Simulation summary

According to LAK, monoclinic GeSiW2 in C2/m has a unit-cell volume of 120.9 Å³ and a number of formula units Z of 2. According to DFT-PBE, rhombohedral GeLi2O6W in R-3 has a unit-cell volume (hexagonal axes, 30 atoms) of 294.4 Å³ and a volume per atom of 9.813 Å³. At the DFT-r2SCAN level, Rb2TaNbO6 in Fm-3m shows a unit-cell volume of 526.0 Å³ and a number of formula units Z of 4. At the SCAN level, trigonal BGe2V in P3m1 shows a unit-cell volume (4 atoms) of 60.02 Å³. At the DFT-HSE06 level, tetragonal LaN2OTa in P4mm shows a unit-cell volume of 67.67 Å³, a number of atoms in the cell of 5 and a volume per atom of 13.53 Å³. According to DFT-r2SCAN, orthorhombic LaNO2Zr in Pmma has a unit-cell volume of 144.4 Å³ and a number of atoms in the cell of 10. According to r2SCAN+U, triclinic Cl8KLiNp2 in P-1 has a unit-cell volume of 364.7 Å³, a number of formula units Z of 1 and a volume per atom of 30.39 Å³. At the PET-OMat-S (machine-learned potential) level, orthorhombic C3N3Ta5V in Imm2 shows a unit-cell volume of 278.4 Å³ and a number of formula units Z of 2. According to DFT-r2SCAN, Ni4Ga3Al in Im-3m has a unit-cell volume of 189.9 Å³ and a number of atoms in the cell of 16. According to r2SCAN+rVV10, GeV3OS4 in P-1 has a unit-cell volume (72 atoms) of 1175 Å³. At the DFT-r2SCAN level, tetragonal Ni10Pd2Sn3Te2 in I4mm shows a unit-cell volume (Z = 2) of 494.7 Å³. According to DFT-HSE06, rhombohedral GaH6Ti in R-3m has a unit-cell volume (hexagonal axes, Z = 3) of 153.2 Å³. At the DFT-r2SCAN level, Ru4Rh2Pt3 in C2/m shows a unit-cell volume of 254.5 Å³, a number of atoms in the cell of 18 and a volume per atom of 14.14 Å³. At the DFT-r2SCAN level, orthorhombic Ga8Rh3Yb3 in Immm shows a unit-cell volume (28 atoms) of 497.6 Å³ and a volume per atom of 17.77 Å³. According to DFT-PBEsol, monoclinic Cr3Pt7 in C2/m has a unit-cell volume (20 atoms) of 285.8 Å³. At the PET-OMat-S+D3(BJ) (machine-learned potential) level, monoclinic Al3Ga2InP6 in Pm shows a unit-cell volume (12 atoms) of 252.1 Å³. According to r2SCAN0, orthorhombic LiO3P in Aem2 has a unit-cell volume of 234.4 Å³ and a number of atoms in the cell of 20. According to r2SCAN+SOC, rhombohedral LaLuSbTe in R3m has a unit-cell volume (hexagonal axes, 12 atoms) of 373.2 Å³. At the DFT-r2SCAN level, monoclinic AlAs5Ga4 in Cm shows a unit-cell volume (20 atoms) of 455.5 Å³. According to DFT-r2SCAN, hexagonal GaH3Rb in P-62m has a unit-cell volume (30 atoms) of 593.4 Å³ and a volume per atom of 19.78 Å³. At the DFT-PBEsol level, alumotantite (AlO4Ta) shows a unit-cell volume (24 atoms) of 240.5 Å³. According to WC, hexagonal OSr in P6_3/mmc has a unit-cell volume (4 atoms) of 65.96 Å³. At the r2SCAN+rVV10 level, Ti2Ni-type Hf2Rh shows a unit-cell volume of 1842 Å³ and a number of atoms in the cell of 96. At the r2SCAN+U level, triclinic Ba2CuO6Te in P-1 shows a unit-cell volume of 284.4 Å³ and a number of atoms in the cell of 20. At the DFT-HSE06 level, orthorhombic CaCu in Cmcm shows a unit-cell volume of 197.9 Å³ and a number of formula units Z of 4. According to rVV10, Ti2Pt2S6TeSe in P1 has a unit-cell volume of 250.8 Å³ and a number of formula units Z of 1. According to DFT-PBEsol, NaAg2BiBrCl5 in P1 has a unit-cell volume (10 atoms) of 259.4 Å³. At the r2SCAN+rVV10 level, trigonal Ge2In2S3 in P-3m1 shows a unit-cell volume of 334.9 Å³ and a number of formula units Z of 2. At the DFT-r2SCAN level, rhombohedral Bi4Ir4Se3Te in R3 shows a unit-cell volume (hexagonal axes) of 788.6 Å³ and a number of formula units Z of 3. According to RPBE, double perovskite Cl6Cs2LaNa has a unit-cell volume of 1450 Å³, a number of formula units Z of 4 and a volume per atom of 36.26 Å³. At the PET-MAD-S 1.6 (machine-learned potential) level, tetragonal AgSn6Sr in P4/mmm shows a unit-cell volume of 236.6 Å³ and a number of atoms in the cell of 8. At the PBE+D3(BJ) level, trigonal S7SeSn2Zr2 in P3m1 shows a unit-cell volume of 272.2 Å³ and a number of atoms in the cell of 12.